Compound; Space group; Case; Method; Remark; Result; observed
PbZrO3; Pba2; -; r²SCAN; -; "centre wavenumber of the strongest Raman band 182 1/cm; percent of the area under the Raman spectrum due to the strongest band 16; Raman efficiency of the strongest peak 220 ×10⁻⁹ per cm per sr; combined scattering efficiency of all Raman-active modes 1400 ×10⁻⁹ per cm per sr; average high-frequency dielectric constant ε∞ 5.45"; PbZrO3 (Pbam): electronic permittivity 4.8
monoclinic SrLaAlS4; P21/m, no. 11; -; HSE06; -; "optical permittivity ε_opt 4.87; optical refractive index 2.21; n_max − n_min 0.082; sub-bandgap reflectance 0.142; electronic polarizability 23.3 Å³ per formula unit"; -
orthorhombic MnF5; Pbcm, no. 57; -; r2SCAN+U+rVV10; -; magnetic moment 0.3 μ_B/atom; -
rhombohedral Li3CaReN3; R-3, no. 148; -; r²SCAN; -; "average volume of lithium atoms by Bader partitioning 3.0 Å³; average volume of calcium atoms by Bader partitioning 12.9 Å³; average volume of rhenium atoms by Bader partitioning 15.9 Å³; average volume of nitrogen atoms by Bader partitioning 18.2 Å³"; -
Cd7S2Se2Te3; R3m; on the lattice of Hg7S2Se2Te3; PET-OMat-S+D3(BJ) (machine-learned potential); -; lowest optical phonon frequency at Γ (imaginary shown as negative) 15.44 1/cm; -
Pt(111) [Fm-3m]/Tl2O(0001) [R-3m]; -; -; r2SCAN+rVV10; this method failed a lab check: work of separation; work of separation (WoS) 1.50 J m⁻²; -
rhombohedral Mg2ScTaO6; R3, no. 146; 300 K; r²SCAN; -; "50% quantile of the κL-weighted phonon frequency distribution 70 1/cm; 90% quantile of the κL-weighted phonon frequency distribution 169 1/cm"; -
orthorhombic Co5Ag3; Pmm2, no. 25; -; r²SCAN; doubtful; DOS within ~0.2 eV of EF 0.693 states/eV per atom; -
Ca28Ga11; Imm2; -; r²SCAN; -; calculated band-gap energy 0.0 eV; -
cubic ordered Hf0.75Ti0.25O2; Pm-3m, no. 221; -; rev-vdW-DF2; -; bulk modulus B0 258 GPa; -
RbIO3(11-20) [R3m]/ZrS2(0001) [P-3m1]; -; -; r2SCAN+rVV10 with HSE06 band edges; -; "valence band lineup (RbIO3 measured from ZrS2) 0.25 eV; conduction band lineup (RbIO3 measured from ZrS2) 2.17 eV"; -
orthorhombic Ni2RhZn3; Cmmm, no. 65; -; r²SCAN; -; formation energy -0.3 eV/atom; -
monoclinic La3AsPO; P21/m, no. 11; -; r2SCAN+rVV10; -; bulk modulus B0 62 GPa; -
amorphous Al3NO3; -; electrons trapped by the film itself; HSE06; "this method missed its lab check in oxides; a learned potential made the glass"; "spread (1σ) across sites of the vertical defect level above Ev for charge -1 to 0 0.40 eV; spread (1σ) across sites of the vertical defect level above Ev for charge -2 to -1 0.28 eV"; -
La2IrB10; Pbam; -; r²SCAN; -; "DOS at EF with SOC 0.16 per eV per atom; E_coh with spin-orbit coupling 6.52 eV/atom"; -
BaSnS2; Pm; -; r2SCAN+rVV10 and r2SCAN; signs depend on the cell's orientation; "piezoelectric charge coefficient d11 10.0 pC/N; piezoelectric charge coefficient d12 -5.4 pC/N; piezoelectric charge coefficient d13 -2.2 pC/N; piezoelectric charge coefficient d15 -1.4 pC/N; piezoelectric charge coefficient d24 -10.1 pC/N; piezoelectric charge coefficient d26 8.5 pC/N"; -
orthorhombic Ca3SnH2; Cmcm, no. 63; 600 K; r²SCAN; -; "cubic force at classical thermal amplitudes (% of harmonic) 27; percent of heat-carrying phonon scattering due to four-phonon processes 19; coherences' conductivity κC as a percentage of total lattice thermal conductivity 20"; -
tetragonal La6Ir4Pd; I-42m, no. 121; -; r²SCAN; -; "imaginary part of the interband dielectric function at 0.5 eV 56; imaginary part of the interband dielectric function at 0.75 eV 39; imaginary part of the interband dielectric function at 1 eV 24; imaginary part of the interband dielectric function at 1.25 eV 21; imaginary part of the interband dielectric function at 1.5 eV 19; imaginary part of the interband dielectric function at 2 eV 22"; -
cubic Hf2NiAg; Fm-3m, no. 225; -; PET-OMat-S (machine-learned potential); -; lowest optical phonon frequency at Γ (imaginary shown as negative) 37.49 1/cm; -
tetragonal SnGe2O4; P42/mbc, no. 135; -; r²SCAN; -; "C11 84.7 GPa; C12 74.5 GPa; C13 43.6 GPa; C33 190 GPa; C44 34.7 GPa; C66 62.3 GPa"; -
AgCrNpO6; P-31c; -; r2SCAN+U; -; formation energy -1.9 eV/atom; -
TaWMoN3; R3; -; HSE06; doubtful: it includes the strain energy of another functional's geometry; formation energy -0.5 eV/atom; -
Ge3AsP2; C2/m; -; r2SCAN and r2SCAN+rVV10; -; εs 12; -
hexagonal La12NiAuIn4; P-62m, no. 189; -; r²SCAN; -; formation energy -0.4 eV/atom; -
Ca2AlSbO6; P21/c; electrons; HSE06 with spin–orbit coupling; -; "largest ratio of power factor to scattering time at 300 K 2.9 ×10¹⁰ W/(m K² s); largest ratio of power factor to scattering time at 600 K 8.0 ×10¹⁰ W/(m K² s); largest ratio of power factor to scattering time at 900 K 14 ×10¹⁰ W/(m K² s)"; -
cubic WFe4Al; F-43m, no. 216; -; r²SCAN; -; mean atomic volume 13 Å³ per atom; -
tetragonal Cu2SiO4; I-42d, no. 122; -; MACE-MPA-0 (machine-learned potential); -; "C44 38.02 GPa; VRH Poisson's ratio 0.394; aggregate compressional wave velocity VP 5.796 km s⁻¹; aggregate shear-wave velocity VS 2.427 km s⁻¹; ΘD (elastic) 361.1 K"; -
rhombohedral Fe8Al; R-3, no. 148; double counting: fixed, bands: r2scan, kelvin: 600; r2SCAN+DMFT at 600 K with a fixed double counting, paramagnetic; -; "paramagnetic DMFT band gap 0.0 eV; maximum persistent local magnetic moment along one axis in the paramagnetic state (DMFT) 1.71 μB; max. local √⟨m_z²⟩ (DMFT) 2.30 μB"; -
triclinic Ca5Ge3O11; P-1, no. 2; -; r²SCAN; -; "rms atomic displacement of calcium per Cartesian direction at 0 K 0.049 Å; rms atomic displacement of germanium per Cartesian direction at 0 K 0.036 Å; rms atomic displacement of oxygen per Cartesian direction at 0 K 0.060 Å"; -
Cs2CuAsO4; P21/m; -; r²SCAN; -; "size of the As NMR quadrupolar coupling CQ 49.1 MHz; highest pure quadrupole resonance frequency of arsenic 27.3 MHz"; -
2H-tungsten diselenide; -; Ru at an interstitial site, Δμ at the growth limit of lowest defect ΔHf; r2SCAN+rVV10 with HSE06 band edges; -; "formation energy at the VBM for charge state +2 3.09 eV; formation energy at the VBM for charge state +1 3.31 eV; formation energy at the VBM for charge state 0 3.81 eV; formation energy at the VBM for charge state -1 4.71 eV; formation energy at the VBM for charge state -2 5.91 eV"; -
Nb2RuPd; P4/mmm; -; r²SCAN; -; "mean net atomic charge of Nb from Bader analysis 0.98 e; mean net atomic charge of Ru from Bader analysis -1.06 e; mean net atomic charge of Pd from Bader analysis -0.90 e"; -